1. rhombohedral MgMn3O7 (space group R-3, No. 148): r2SCAN+U Mn–O nearest-neighbor distance 1.85 angstrom, Mg–O nearest-neighbor distance 1.97 angstrom
2. monoclinic Y3Pt2Ga4 (space group C2/m, No. 12): DFT (r2SCAN) Pt–Ga nearest-neighbor distance 2.56 angstrom, Y–Pt nearest-neighbor distance 2.93 angstrom, Y–Ga nearest-neighbor distance 2.95 angstrom
3. Hf2NbRu5B2 (space group P4/mbm): DFT (r2SCAN) Ru–B nearest-neighbor distance 2.21 angstrom, Nb–Ru nearest-neighbor distance 2.65 angstrom, Hf–B nearest-neighbor distance 2.70 angstrom
4. monoclinic Y2ZrNbN4 (space group P2/m, No. 10): DFT (r2SCAN) Nb–N nearest-neighbor distance 2.26 angstrom, Zr–N nearest-neighbor distance 2.28 angstrom, Y–N nearest-neighbor distance 2.39 angstrom
5. monoclinic Mg2Au4Sn (space group C2/m, No. 12): DFT (r2SCAN) Mg–Au nearest-neighbor distance 2.78 angstrom, minimum Au–Au interatomic distance 2.84 angstrom, Au–Sn nearest-neighbor distance 2.90 angstrom
6. tetragonal Co14NiIr (space group P4/mmm, No. 123): DFT (r2SCAN) minimum Co–Co interatomic distance 2.46 angstrom, Co–Ir nearest-neighbor distance 2.51 angstrom, Co–Ni nearest-neighbor distance 2.51 angstrom
7. SrAu2SnSe4 (space group I222): r2SCAN+rVV10 Au–Se nearest-neighbor distance 2.44 angstrom, Sn–Se nearest-neighbor distance 2.56 angstrom, Sr–Se nearest-neighbor distance 3.18 angstrom
8. EuV2O6 (space group C2/m): DFT (r2SCAN) V–O nearest-neighbor distance 1.63 angstrom, Eu–O nearest-neighbor distance 2.36 angstrom
9. orthorhombic Sc6AlSi2 (space group Immm, No. 71): DFT (r2SCAN) minimum Si–Si interatomic distance 2.36 angstrom, Sc–Si nearest-neighbor distance 2.66 angstrom, Sc–Al nearest-neighbor distance 2.92 angstrom
10. Mn2GaAl (space group P4/mmm): DFT (r2SCAN) Mn–Al nearest-neighbor distance 2.68 angstrom, Mn–Ga nearest-neighbor distance 2.68 angstrom
11. trigonal DyYGeCl2 (space group P3m1, No. 156): r2SCAN+rVV10 Dy–Cl nearest-neighbor distance 2.81 angstrom, Y–Cl nearest-neighbor distance 2.81 angstrom, Dy–Ge nearest-neighbor distance 2.84 angstrom
12. orthorhombic La2PtGe3 (space group Fmmm, No. 69): DFT (r2SCAN) Pt–Ge nearest-neighbor distance 2.45 angstrom, La–Ge nearest-neighbor distance 3.30 angstrom, La–Pt nearest-neighbor distance 3.31 angstrom
13. YbCuGe (space group P63/mmc): DFT (r2SCAN) Cu–Ge nearest-neighbor distance 2.41 angstrom, Yb–Ge nearest-neighbor distance 3.07 angstrom
14. monoclinic RbLiPbSe2 (space group C2/m, No. 12): r2SCAN+rVV10 Li–Se nearest-neighbor distance 2.56 angstrom, Pb–Se nearest-neighbor distance 2.75 angstrom, Rb–Se nearest-neighbor distance 3.37 angstrom
15. rhombohedral Sc4AgAu2Zn (space group R-3m, No. 166): DFT (r2SCAN) Sc–Au nearest-neighbor distance 2.87 angstrom, Sc–Zn nearest-neighbor distance 2.90 angstrom, Sc–Ag nearest-neighbor distance 2.93 angstrom
16. orthorhombic Sr2PtCuAl4 (space group Amm2, No. 38): DFT (r2SCAN) Cu–Al nearest-neighbor distance 2.49 angstrom, Pt–Al nearest-neighbor distance 2.55 angstrom, Sr–Pt nearest-neighbor distance 3.13 angstrom, Sr–Cu nearest-neighbor distance 3.15 angstrom
17. RhAs (space group P4/nmm): DFT (r2SCAN) Rh–As nearest-neighbor distance 2.46 angstrom
18. orthorhombic SrRh2O4 (space group Pmmn, No. 59): DFT (r2SCAN) Rh–O nearest-neighbor distance 2.04 angstrom, Sr–O nearest-neighbor distance 2.43 angstrom
19. monoclinic Ag2HgI3Br (space group Cm, No. 8): r2SCAN+rVV10 Ag–Br nearest-neighbor distance 2.67 angstrom, Hg–Br nearest-neighbor distance 2.77 angstrom, Hg–I nearest-neighbor distance 2.79 angstrom
20. orthorhombic SrSnOTe (space group Pnma, No. 62): r2SCAN+rVV10 Sn–O nearest-neighbor distance 2.02 angstrom, Sr–O nearest-neighbor distance 2.44 angstrom, Sn–Te nearest-neighbor distance 3.04 angstrom
21. MnV3S8 (space group P63mc): DFT (r2SCAN) V–S nearest-neighbor distance 2.31 angstrom, Mn–S nearest-neighbor distance 2.33 angstrom
22. orthorhombic Cu2Au8Zn3 (space group Cmmm, No. 65): DFT (r2SCAN) Cu–Au nearest-neighbor distance 2.58 angstrom, Au–Zn nearest-neighbor distance 2.61 angstrom
23. cubic Cs3RhH6 (space group Fm-3m, No. 225): DFT (r2SCAN) Rh–H nearest-neighbor distance 1.67 angstrom, Cs–H nearest-neighbor distance 2.89 angstrom
24. tetragonal FrLiMgSe2 (space group I-4m2, No. 119): r2SCAN+rVV10 Li–Se nearest-neighbor distance 2.59 angstrom, Mg–Se nearest-neighbor distance 2.59 angstrom, Fr–Se nearest-neighbor distance 3.84 angstrom
25. monoclinic ordered ScSn0.5Ge0.5 (space group P21/m, No. 11): DFT (r2SCAN) Sc–Ge nearest-neighbor distance 2.79 angstrom, Sn–Ge nearest-neighbor distance 2.81 angstrom
26. TlPdF4 (space group C2/c): DFT (r2SCAN) Pd–F nearest-neighbor distance 1.94 angstrom, Tl–F nearest-neighbor distance 2.61 angstrom
27. monoclinic MgTiSiO5 (space group Cc, No. 9): DFT (r2SCAN) Si–O nearest-neighbor distance 1.62 angstrom, Ti–O nearest-neighbor distance 1.84 angstrom, Mg–O nearest-neighbor distance 2.00 angstrom
28. monoclinic Mg2CrTaO6 (space group P21/m, No. 11): r2SCAN+U Ta–O nearest-neighbor distance 1.96 angstrom, Cr–O nearest-neighbor distance 1.99 angstrom, Mg–O nearest-neighbor distance 2.00 angstrom
29. tetragonal VRh5Zn2 (space group I4/mmm, No. 139): DFT (r2SCAN) Rh–Zn nearest-neighbor distance 2.62 angstrom, minimum Rh–Rh interatomic distance 2.63 angstrom, V–Rh nearest-neighbor distance 2.63 angstrom
30. Rb2BaNp2O7 (space group I4/mmm): DFT (r2SCAN) Np–O nearest-neighbor distance 1.95 angstrom, Rb–O nearest-neighbor distance 2.86 angstrom, Ba–O nearest-neighbor distance 2.94 angstrom
31. YZnIn (space group P-6m2): DFT (r2SCAN) Zn–In nearest-neighbor distance 2.67 angstrom, Y–Zn nearest-neighbor distance 3.24 angstrom
32. triclinic C14H6CrO6S (space group P-1, No. 2): r2SCAN+rVV10 H–C nearest-neighbor distance 1.08 angstrom, C–O nearest-neighbor distance 1.15 angstrom, minimum C–C interatomic distance 1.36 angstrom, C–S nearest-neighbor distance 1.67 angstrom, Cr–C nearest-neighbor distance 1.83 angstrom